Cs3CoCl5 in #140, (100)-oriented surface, top layer Cs, then 2 Cl | r2SCAN+U+rVV10 | surface energy 0.23 J/m²
Pd2AsSe in #14, (001)-oriented surface, slab thickness = 14.2 Å | MACE-MPA-0 (machine-learned potential) | surface energy 0.69 J/m²
Ba2YNbO6 in Fm-3m, (110) surface, 5.9 Å film | PBEsol | surface energy 1.24 J/m²
barium cadmium tantalate in #164, (01-12)-oriented surface, top layer a half layer of O, then BaTa | r²SCAN | surface energy 0.94 J/m²